Simulation summary

Calculations on YCo2Ge2 (I4/mmm) with PBEsol yield a unit cell volume (10 atoms) of 152.5 Å³. Calculations on Au2AlGaS4 (I222) with HSE06+D3 yield a unit cell volume of 352.5 Å³ and a number of formula units Z of 2. With rev-vdW-DF2, we obtain for Mg2Cd3STe4 (R3m) a unit cell volume (hexagonal axes) of 997.8 Å³ and a number of atoms in the cell of 30. With HSE06, we obtain for Ga4AlAs3Sb2 (Imm2) a unit cell volume of 503.5 Å³ and a number of formula units Z of 2. With r²SCAN, we obtain for ZrNb2WP4 (Pmm2) a unit cell volume (8 atoms) of 129.3 Å³. With r2SCAN+rVV10, we obtain for La2LuB3N6 (P-1) a unit cell volume (Z = 2) of 282.7 Å³. With r²SCAN, we obtain for In(TeO4)(OH) (P-1) a unit cell volume of 235.5 Å³ and a number of atoms in the cell of 16. With r2SCAN+D3(BJ)-ATM, we obtain for MoReS3Te (Pmn21) a unit cell volume of 235.6 Å³ and a number of atoms in the cell of 12. Calculations on ScAgZnAl (F-43m) with r²SCAN yield a unit cell volume of 270.4 Å³, a number of formula units Z of 4 and a volume per atom of 16.90 Å³. With PBE, we obtain for AgIn2Ge2 (I41/amd) a unit cell volume (Z = 4) of 477.7 Å³. Calculations on LaRuPdSi2 (I-4m2) with PBEsol yield a unit cell volume of 173.9 Å³ and a number of atoms in the cell of 10. With PBEsol, we obtain for MgScIrPt (P4mm) a unit cell volume (4 atoms) of 63.30 Å³. With r²SCAN, we obtain for TaZn2Ga4 (I4/mmm) a unit cell volume of 233.9 Å³, a number of formula units Z of 2 and a volume per atom of 16.71 Å³. Calculations on YNb2Ru3 (P4/mmm) with r²SCAN yield a unit cell volume of 103.7 Å³ and a number of formula units Z of 1. Calculations on Ta3Ni3B2P (P-62m) with PBE yield a unit cell volume (9 atoms) of 106.0 Å³ and a volume per atom of 11.78 Å³. Calculations on HfPt2Se4Te2 (Cm) with r2SCAN+D3(BJ) yield a unit cell volume (18 atoms) of 438.8 Å³. Calculations on Na3ScF6 (Fm-3m) with PBEsol yield a unit cell volume of 576.6 Å³ and a number of formula units Z of 4. Calculations on Sr3Zn4Sn4 (Immm) with r²SCAN yield a unit cell volume (22 atoms) of 585.0 Å³ and a volume per atom of 26.59 Å³. Calculations on CsKZrF6 (P312) with optB88-vdW yield a unit cell volume of 206.5 Å³ and a number of formula units Z of 1. With PBEsol, we obtain for Ir2Pd3 (Immm) a unit cell volume of 142.8 Å³ and a number of atoms in the cell of 10. With r²SCAN, we obtain for TaHf2W3 (P4/mmm) a unit cell volume of 106.9 Å³ and a number of atoms in the cell of 6. With PBEsol, we obtain for Y3RhPd2Ga3 (P-62m) a unit cell volume (Z = 1) of 170.0 Å³. With r²SCAN, we obtain for Zr10Cu4InGa (Cmmm) a unit cell volume of 617.4 Å³ and a number of formula units Z of 2. Calculations on Se (P3121) with LDA yield a unit cell volume of 69.25 Å³, a number of atoms in the cell of 3 and a volume per atom of 23.08 Å³. With r²SCAN, we obtain for AlTaN2 (P63/mmc) a unit cell volume (16 atoms) of 151.4 Å³. With r2SCAN+U, we obtain for YMnFeO5 (Pbam) a unit cell volume of 354.2 Å³ and a number of atoms in the cell of 32. Calculations on C7H8N2O2 (Cc) with r2SCAN+rVV10 yield a unit cell volume (Z = 4) of 662.0 Å³. Calculations on α-Ti3SiC2 with PBE+D3 yield a unit cell volume (12 atoms) of 140.0 Å³ and a volume per atom of 11.67 Å³. Calculations on GaBNSb (Cmm2) with r2SCAN+D3(BJ) yield a unit cell volume of 143.6 Å³, a number of atoms in the cell of 8 and a volume per atom of 17.95 Å³. Calculations on PtAu4 (I4/m) with MS-B86bl yield a unit cell volume of 165.8 Å³ and a number of formula units Z of 2. With r2SCAN+rVV10, we obtain for RbAtBr2 (R-3m) a unit cell volume (hexagonal axes) of 629.9 Å³, a number of formula units Z of 3 and a volume per atom of 52.49 Å³. With PET-MAD-S 1.6 (machine-learned potential), we obtain for HfZr2TiN4 (Fmmm) a unit cell volume of 367.1 Å³ and a number of atoms in the cell of 32.